Computed values

γ-iron orthosilicate by WC (remark: other calculations of this phase find no net moment) → net moment 8.00 μB per formula unit
Pd4PtAu (P4/mmm, #123) by r²SCAN → net moment per formula unit 1.61 μB